| Crystal | Symmetry | Functional | Result |
|---|---|---|---|
| PtZnAgSb | F-43m | HISS+SOC | volume of the unit cell (16 atoms) 284.1 Å³ |
| pyrite-type PbO2 | - | r2SCAN | volume of the unit cell 154.6 Å³; number of formula units Z 4 |
| BaBi2O4 | Cmcm | HSE06 | volume of the unit cell 483.4 Å³; number of atoms in the cell 28 |
| InCuO | P-42m | r2SCAN | volume of the unit cell 205.2 Å³; number of atoms in the cell 12 |
| B11 ZrAg | - | LDA | volume of the unit cell (4 atoms) 75.24 Å³; volume per atom 18.81 Å³ |
| InBr3 | R-3m | r2SCAN | volume of the unit cell (hexagonal axes, Z = 36) 6291 Å³ |
| MnFeAlGaF10 | Cm | SevenNet-l3i5 (machine-learned potential) | volume of the unit cell 364.3 Å³; number of formula units Z 2 |
| FrRb2Ag3P2 | R-3m | HSE06 | volume of the unit cell (hexagonal axes) 734.0 Å³; number of atoms in the cell 24 |
| LaAlSi | P-6m2 | r2SCAN | volume of the unit cell (3 atoms) 69.27 Å³; volume per atom 23.09 Å³ |
| CrPtSb | F-43m | PBE | volume of the unit cell 240.7 Å³; number of formula units Z 4 |
| Fe3Co3Ni4 | P3m1 | MACE-MPA-0 (machine-learned potential) | volume of the unit cell (10 atoms) 113.0 Å³ |
| MgInGaTe4 | I-4 | r²SCAN+rVV10 | volume of the unit cell 465.6 Å³; number of formula units Z 2 |
| ThHf3Zr4O16 | I-4m2 | HSE06 | volume of the unit cell 556.8 Å³; number of atoms in the cell 48 |
| BaMg2P2 | P-3m1 | RPBE | volume of the unit cell (5 atoms) 130.7 Å³; volume per atom 26.14 Å³ |
| Be16BC7 | R3m | r2SCAN | volume of the unit cell (hexagonal axes) 497.5 Å³; number of atoms in the cell 72 |
| GaSbSeTe2 | C2/m | BEEF-vdW | volume of the unit cell 696.2 Å³; number of formula units Z 4; volume per atom 34.81 Å³ |